crystal	symmetry	theory	vibrational free energy (50 K) [meV/atom]	vibrational free energy (100 K) [meV/atom]	vibrational free energy (200 K) [meV/atom]	vibrational free energy (298 K) [meV/atom]	vibrational free energy (600 K) [meV/atom]	vibrational free energy (1000 K) [meV/atom]
orthorhombic Ga₂Te₃	Imm2	r2SCAN+rVV10	22	15	-13	-51	-214	-490
monoclinic SmKP₂S₆	P2₁	DFT-r2SCAN	45	42	26	0.0	-118	-332